Simulation summary

monoclinic NiSe₂O₅ in C2/c; r²SCAN+U; mean Bader effective charge QB of Ni 1.43 e; mean Bader effective charge QB of Se 2.09 e; mean Bader effective charge QB of O -1.12 e